Calculated properties

Compound	Space group	Method	Result	measured
YCr2O6	P-31m, #162	r2SCAN+U	energy above the convex hull 102 meV/atom; density of states at the Fermi level 0.28 per eV per atom; γ_band 6.03 mJ/(mol K²); density 4.72 g cm⁻³	-
SrSiF	R-3m, #166	r²SCAN	Cv (T = 50 K) 13.8 J/(mol K); Cv (T = 100 K) 37.5 J/(mol K); Cv (T = 200 K) 60.3 J/(mol K); Cv (T = 298 K) 67.5 J/(mol K); Cv (T = 600 K) 72.9 J/(mol K); Cv (T = 1000 K) 74.1 J/(mol K)	-
zircon-type ZrSiO4	-	r2SCAN, quasi-harmonic to first order, at constant pressure, with the electrons' part, if any	constant-pressure heat capacity C_p at 300 K computed with the r2SCAN functional 100.2 J/(mol K)	heat capacity = 98.83 J/(mol K) (tetragonal, 298 K)
ScSnTaO6	P4_2nm, #102	r²SCAN	vibrational contribution to the entropy at 50 K 8.1 J/(mol K); vibrational contribution to the entropy at 100 K 35.1 J/(mol K); vibrational contribution to the entropy at 200 K 101.7 J/(mol K); vibrational contribution to the entropy at 298 K 161.1 J/(mol K); vibrational contribution to the entropy at 600 K 294.3 J/(mol K); vibrational contribution to the entropy at 1000 K 403.2 J/(mol K)	-
Sc2IrPt3Ge4	P-4m2, #115	r²SCAN	energy above the convex hull 109 meV/atom; cohesive energy E_c 5.54 eV atom⁻¹; density of states at the Fermi level 0.51 per eV per atom; γ_band 12.1 mJ/(mol K²); density 11.13 g cm⁻³; formation enthalpy with spin-orbit coupling -0.748 eV atom⁻¹	-
Ba2NiCuAs2	P-6m2	PBEsol+DMFT	electronic heat capacity coefficient 6.252 mJ/(mol K²)	-
Ba3Pt2Sb3	Cmcm, #63	r2SCAN+rVV10	energy above the convex hull 26 meV/atom; cohesive energy E_c 4.50 eV atom⁻¹; density of states at the Fermi level 0.24 per eV per atom; γ_band 4.48 mJ/(mol K²); density 7.77 g cm⁻³; formation enthalpy with spin-orbit coupling -1.065 eV atom⁻¹	-
B2 ScAg	Pm-3m	PBEsol	α_V/3 (300 K) 13.88 10⁻⁶/K; macroscopic Grüneisen parameter at 300 K 1.805; heat capacity C_p at 300 K 50.48 J/(mol K); S(298.15 K) 83.26 J/(mol K)	-
Cu3VTe2S2	Cmm2, #35	r²SCAN	vibrational contribution to the entropy at 50 K 32.8 J/(mol K); vibrational contribution to the entropy at 100 K 92.8 J/(mol K); vibrational contribution to the entropy at 200 K 192.8 J/(mol K); vibrational contribution to the entropy at 298 K 263.2 J/(mol K); vibrational contribution to the entropy at 600 K 396.0 J/(mol K); vibrational contribution to the entropy at 1000 K 496.8 J/(mol K)	-
Pd2HfGa	Pmmn, #59	r²SCAN	energy above the convex hull 29 meV/atom; cohesive energy E_c 5.10 eV atom⁻¹; density of states at the Fermi level 0.58 per eV per atom; γ_band 5.52 mJ/(mol K²); density 11.91 g cm⁻³; formation enthalpy with spin-orbit coupling -0.748 eV atom⁻¹	-
Be6SiO8	I-42m, #121	r2SCAN, quasi-harmonic to first order, at constant pressure, with the electrons' part, if any	constant-pressure heat capacity C_p at 300 K computed with the r2SCAN functional 198 J/(mol K)	-
quaternary Heusler MnFeNiGa	-	r²SCAN	energy above the convex hull 109 meV/atom; cohesive energy E_c 4.01 eV atom⁻¹; density of states at the Fermi level 0.46 per eV per atom; γ_band 4.36 mJ/(mol K²); density 8.16 g cm⁻³	-